| crystal | space group | case | theory | remark | result |
|---|---|---|---|---|---|
| Fe5Co | P4/mmm | - | r2SCAN | - | E_f -0.1 eV per atom |
| tetragonal Ni12CuGe3 (nickel copper germanide) | P4/mmm | - | r2SCAN | - | net spin moment 0.2 μB/atom |
| melt-quenched amorphous Si33.33O66.67 (at.%) | - | Br_O | HSE06 | this method failed its lab check; a learned potential made the glass; HSE06 spreads holes too much in silica; the carrier often lies away from the defect | standard deviation of the (+1/0) charge transition level above the VBM across sites 0.24 eV; standard deviation of the (0/-1) charge transition level above the VBM across sites 0.74 eV; standard deviation of the (+1/-1) charge transition level above the VBM across sites 0.39 eV |
| monoclinic B4C | Cm | F_C, Wyckoff position 2a (0.82, 0, 0.7) | r²SCAN with HSE06 band edges | further charges may be stable | ε(3+/+) − Ev 0.07 eV; Ec − ε(3+/+) 3.73 eV; ε(+/-) − Ev 1.84 eV; Ec − ε(+/-) 1.96 eV |
| monoclinic Ca2WO5 (calcium tungsten oxide) | C2 | - | r2SCAN | signs depend on the cell's orientation | d14 coefficient -2.6 pC/N; d16 coefficient 0.5 pC/N; d21 coefficient -6.7 pC/N; d22 coefficient 19.0 pC/N; d23 coefficient -6.5 pC/N; d25 coefficient -5.9 pC/N |
| cubic MnCo3Se4 (manganese cobalt selenide) | P-43m | - | HSE06 | - | largest single-site spin moment (m_max) 4.456 μB |
| tetragonal Rh2Pt9Zn intermetallic | P4/mmm | - | r2SCAN | - | N(EF) 1.28 per eV per atom |
| tetragonal CaNiGa6 intermetallic | P4/mmm | - | BLYP | doubtful: it includes the strain energy of another functional's geometry | E_f -0.2 eV per atom |
| β-Ga2O3 | C2/m | Al on Ga's site next to interstitial Ga | HSE06 | shallow levels aren't counted | highest charge state in which the defect is stable 3 e; lowest stable q 1 e |
| SrCa3O4 | Pm-3m | - | r²SCAN0 | - | E_f -3.1 eV per atom |
| rhombohedral Mg3Pd3Ga intermetallic | R-3m | - | r2SCAN | metallic, and in good metals electrons carry most of the heat | B/G 3.23; P-wave velocity VP 4.61 km/s; transverse sound velocity 2.16 km/s; mean sound velocity vm 2.43 km/s; θD 281 K; κL,min 0.75 W/(m K) |
| Hf2Co2Pt2ZnAl | P-4m2 | - | r2SCAN | - | bulk modulus K 179 GPa |
| trigonal SrSiTeO6 | P312 | (2-1-12) slab | r2SCAN | - | surface energy 1.0 J m⁻² |
| tetragonal PbGe2 (lead germanide) | I41/amd | keeping the SnGe2 lattice | HSE06 | - | theoretical band gap Eg 0.0 eV |
| corundum-type V2O3 | R-3c | Cl substituting for O, 1 in 24 | r2SCAN | doubtful | cell parameter a 4.995 Å; cell length c 14.15 Å; average bond length at the dopant site (4 nearest neighbors) 2.296 Å; change in average atomic volume 2.338 % |
| NaTl-type GaLi | - | - | r2SCAN | - | plasma energy 2.15 eV; Fermi-surface rms average of vF 5.15 ×10⁵ m/s; ρ0λ product 76.3 ×10⁻¹⁶ Ω m² |
| triclinic Li4As2O7 | P-1 | - | r2SCAN | - | r2SCAN band gap without spin-orbit coupling 4.73 eV |
| monoclinic Rh4Si5 (rhodium silicide) | P21/m | - | r2SCAN | - | single-crystal elastic constant C11 314 GPa; single-crystal elastic constant C12 155 GPa; single-crystal elastic constant C13 118 GPa; single-crystal elastic constant C22 285 GPa; single-crystal elastic constant C23 125 GPa; single-crystal elastic constant C33 385 GPa |
| rhombohedral Ni3Pd2 intermetallic | R-3m | (01-12) slab, Pd termination above Ni | r2SCAN | - | magnetization integrated within the sphere around each topmost Ni atom 1.11 μB |
| tetragonal Ti2Pt9Au intermetallic | P4/mmm | - | r2SCAN | - | σ_abs/V for a small spherical nanoparticle in water at λ = 400–700 nm 8.3 μm²/μm³; σ_abs/V for a small spherical nanoparticle in water at λ = 700–1350 nm 2.8 μm²/μm³ |
| monoclinic ordered Cs0.5K0.5MnCl3 | C2/c | - | r²SCAN+U+rVV10 shifted to the HSE06 gap | - | long-wavelength refractive index 1.61; optical dielectric constant 2.61; index of refraction at 589 nm 1.64; Δn(λ → ∞) 0.019; birefringence at a wavelength of 589 nm 0.019; νd 42 |
| triclinic C14H8Mn2N12W | P-1 | - | r²SCAN+rVV10 | - | single-crystal elastic constant C44 7.8 GPa; single-crystal elastic constant C55 13.5 GPa; single-crystal elastic constant C66 8.4 GPa; single-crystal elastic constant C14 -3.0 GPa; single-crystal elastic constant C15 -3.0 GPa; single-crystal elastic constant C16 2.8 GPa |
| tetragonal Bi2TbO4Br | P4/mmm | Br_O | HSE06 | 4f levels left out | ε(+/0) − Ev 2.27 eV; donor ionization energy (+/0) 0.00 eV |
| cubic TaCr4Ga intermetallic | F-43m | - | r2SCAN | - | theoretical electronic band gap Eg with SOC included 0.00 eV |
| rhombohedral NiSnO3 (nickel tin oxide) | R3c | - | r²SCAN+U | - | bulk modulus K 195 GPa |
| monoclinic TiWO4 (titanium tungsten oxide) | C2/m | - | r2SCAN | - | bulk modulus K 240 GPa |
| cubic Zr4Zn2N (zirconium zinc nitride) | Fd-3m | V_N^0, under nitrogen-rich conditions | r2SCAN | - | formation enthalpy 4.6 eV |
| monoclinic ordered CdSnSb0.5P1.5 | C2 | - | r²SCAN+rVV10 | without LO-TO splitting | highest optical phonon frequency at Γ 334 cm⁻¹ |
| tetragonal GaO (gallium oxide) | P41212 | - | r2SCAN | - | a-axis thermal pressure coefficient at 300 K -0.02 MPa/K; thermal pressure slope ∂Pth/∂T along b at 300 K -0.02 MPa/K; thermal pressure coefficient along the c axis at 300 K 0.23 MPa/K |
| Sc4C2TeS | P-6m2 | - | r2SCAN | metallic, and in good metals electrons carry most of the heat | B/G 1.49; P-wave velocity VP 7.09 km/s; transverse sound velocity 4.22 km/s; mean sound velocity vm 4.67 km/s; θD 544 K; κL,min 1.3 W/(m K) |
| hexagonal NiSi (nickel silicide) | P6/mmm | - | r2SCAN | the magnetic order is undecided | maximum on-site magnetic moment 0.09 μB; saturation magnetisation μ_0M_s 0.06 T; magnitude of the spin polarisation of the Fermi-level density of states 11 % |
| PdCuGa4 | I4/mcm | - | r2SCAN | - | (ρλ)_max (worst transport axis) 9.75 ×10⁻¹⁶ Ω m² |